Computed values

* intermetallic Y₃Ag₄Ga₄ (space group Immm, #71): r2SCAN meta-GGA formation energy -0.48 eV per atom
* Ca2B2O5 (space group P21/c), holes: r²SCAN+SOC highest power factor over relaxation time (300 K) 12 ×10¹⁰ W/(m K² s), highest power factor over relaxation time (600 K) 14 ×10¹⁰ W/(m K² s), highest power factor over relaxation time (900 K) 14 ×10¹⁰ W/(m K² s)
* rubidium fluorosulfite (space group P2₁/m, #11): r2SCAN meta-GGA hole mass (at 22° from [10−1]) 2.5 m_e, hole mass (along [101]) 6.4 m_e, hole mass (along b) 13 m_e
* intermetallic Sc₅Sn₃ (space group P6₃/mcm, #193): AM05 formation energy -0.74 eV per atom